Calculated properties

* CClN (space group I4mm): HSE06+D3 unit cell volume 148.1 Å³, number of atoms in the cell 6, volume per atom 24.69 Å³
* rock salt titanium nitride (space group Fm$\bar{3}$m, no. 225): PBE unit cell volume (Z = 4) 77.25 Å³, volume per atom 9.656 Å³
* Ac2 Mg3 N4 (space group P$\bar{3}$m1, no. 164): r2SCAN unit cell volume 302.2 Å³, number of atoms in the cell 18
* Co3Ag2Cu3 (space group P3m1): HSE06 unit cell volume 109.5 Å³, number of atoms in the cell 8, volume per atom 13.68 Å³
* cubic cesium tin iodide: r2SCAN+rVV10 unit cell volume 233.1 Å³, number of formula units Z 1
* Ba2LaRuO6 (space group R-3): PBEsol unit cell volume (hexagonal axes, 30 atoms) 463.0 Å³
* Al1 C2 Ge1 Nb4 (space group P$\bar{6}$m2, no. 187): mBEEF unit cell volume 113.3 Å³, number of formula units Z 1
* Pd2 Si2 Th1 (space group I4/mmm, no. 139): PET-OMat-S (machine-learned potential) unit cell volume 179.5 Å³, number of formula units Z 2
* K$_{3}$FeO$_{4}$ (potassium ferrate(V)) (space group I$\bar{4}$2m, no. 121): r2SCAN+U unit cell volume (Z = 2) 319.8 Å³, volume per atom 19.99 Å³
* ordered GaTe$_{0.75}$Se$_{0.25}$ (space group P3m1, no. 156): HSE06+D3 unit cell volume (8 atoms) 235.2 Å³
* As1 Hg1 O6 Sb1 (space group P312, no. 149): SevenNet-l3i5+D3(BJ) (machine-learned potential) unit cell volume (Z = 1) 114.5 Å³
* Ce1 P2 S7 Tl2 (space group P2$_{1}$/c, no. 14): r2SCANh unit cell volume 1266 Å³, number of formula units Z 4
* Pd5 Sb3 Sr1 (space group Cmcm, no. 63): r2SCAN unit cell volume (Z = 4) 765.4 Å³
* Pb4 S1 Se3 (space group P4/mmm, no. 123): PET-OMAD-S (machine-learned potential) unit cell volume 222.2 Å³, number of formula units Z 1
* In5 Zn1 (space group C2/m, no. 12): r2SCAN unit cell volume 293.6 Å³, number of atoms in the cell 12
* Co4 Ni1 Si10 (space group I4/m, no. 87): PET-OMat-S (machine-learned potential) unit cell volume (Z = 2) 384.9 Å³